First-principles data

formula & space group & method & result \\
\hline
GeBiTe3 & P-31m & r2SCAN+D3(BJ) & unit cell volume 341.4 Å³; number of formula units Z 2; volume per atom 34.14 Å³ \\
Ga2In5Sb3As4 & R3m, rhombohedral & PET-OMAD-S (machine-learned potential) & unit-cell volume (hexagonal axes) 1229 Å³; number of atoms in the cell 42 \\
Ni2Co2Ir4Al5Sc3 & Pm, monoclinic & DFT (PBEsol) & volume of the conventional unit cell 219.3 Å³; number of atoms in the cell 16; volume per atom 13.70 Å³ \\
Ba4Sr4Bi3SbTe2 & C2 & r2SCAN+rVV10 & cell volume 1088 Å³; number of formula units Z 2 \\
Li2TaNbO6 & R3 & SevenNet-0 (machine-learned potential) & cell volume (hexagonal axes) 348.2 Å³; number of formula units Z 3; volume per atom 11.61 Å³ \\
LiMgF3 & Pna21 & DFT (r2SCAN) & unit cell volume (20 atoms) 194.8 Å³; volume per atom 9.740 Å³ \\
PuHg3Se2Cl6 & C2/m, monoclinic & r2SCAN+rVV10 & cell volume V (24 atoms) 677.8 Å³ \\
IrMnB2 & Amm2, orthorhombic & DFT (r2SCAN) & volume of the conventional unit cell (Z = 2) 76.48 Å³ \\
NaTbS2 & R-3m & MACE-MPA-0 (machine-learned potential) & unit cell volume (hexagonal axes, 12 atoms) 280.7 Å³ \\
Re2Y2CSi2 & C2/m, monoclinic & DFT (PBEsol) & unit cell volume 234.2 Å³; number of atoms in the cell 14; volume per atom 16.73 Å³ \\
Fe7GdLu2Si2 & P63/mmc, hexagonal & PBE+U & conventional cell volume 356.9 Å³; number of atoms in the cell 24 \\
Te3SeO8 & Pm, monoclinic & rVV10 & cell volume (Z = 1) 186.7 Å³ \\